Simulation summary

| crystal | space group | system | functional | remark | emission linewidth at 300 K for hole capture by the -1 charge state [eV] |
|---|---|---|---|---|---|
| Al4CdAs4Se | R3m | samarium substituting for cadmium | r2SCAN with HSE06 band edges | further charges may be stable | 0.34 |